Calculated properties

Formula; Symmetry; Functional; Molar heat capacity at constant volume at 50 K [J/(mol K)]; Molar heat capacity at constant volume at 100 K [J/(mol K)]; Molar heat capacity at constant volume at 200 K [J/(mol K)]; Molar heat capacity at constant volume at 298 K [J/(mol K)]; Molar heat capacity at constant volume at 600 K [J/(mol K)]; Molar heat capacity at constant volume at 1000 K [J/(mol K)]
monoclinic NbOI3 (niobium(V) oxytriiodide); C2; r²SCAN+rVV10; 55.0; 84.5; 106.5; 114.5; 121.5; 123.5